ordered Ba<sub>0.25</sub>Sr<sub>0.75</sub>O in Cmmm, no. 65, (010)-oriented surface; r²SCAN; surface formation energy 0.53 J m-2